First-principles data

| formula | symmetry | theory | result |
|---|---|---|---|
| Au₅Cu₃ | P4/mmm, No. 123 | PBEsol | unit cell volume 119.4 Å³; number of atoms in the cell 8; volume per atom 14.92 Å³ |
| Er₂In₂S | R3̄m, No. 166 | SevenNet-l3i5 (machine-learned potential) | volume of the unit cell (hexagonal axes, Z = 3) 384.4 Å³; volume per atom 25.63 Å³ |
| HfSi5C6 | P3m1 | r2SCAN+rVV10 | unit cell volume 133.9 Å³; number of atoms in the cell 12 |
| Hg₃Sb₂ | Pn3̄m, No. 224 | r2SCAN | volume of the conventional unit cell 318.4 Å³; number of formula units Z 2; volume per atom 31.84 Å³ |
| titanium dioxide | P3₂21, No. 154 | r2SCAN | unit cell volume (9 atoms) 161.6 Å³; volume per atom 17.96 Å³ |
| BaHgO₂ | R3̄m, No. 166 | LDA | conventional cell volume (hexagonal axes, Z = 3) 270.3 Å³ |
| ordered Ta₀.₅Nb₀.₅O₂ | Cmmm, No. 65 | PBE | conventional cell volume (12 atoms) 144.0 Å³ |
| Sc₂Se₂Te | I4̄m2, No. 119 | SevenNet-0 (machine-learned potential) | unit cell volume 291.9 Å³; number of atoms in the cell 10 |
| TiVCN | R3m, No. 160 | revTPSS | unit cell volume (hexagonal axes, Z = 3) 111.1 Å³ |
| ZrTi2Pd5 | P4mm | r2SCAN | unit cell volume (8 atoms) 128.9 Å³ |
| KScHf₂O₆ | Amm2, No. 38 | MACE-MPA-0 (machine-learned potential) | volume of the unit cell 281.4 Å³; number of atoms in the cell 20; volume per atom 14.07 Å³ |
| WMoPt4 | P4/mmm | OFR2 | unit-cell volume 90.65 Å³; number of atoms in the cell 6; volume per atom 15.11 Å³ |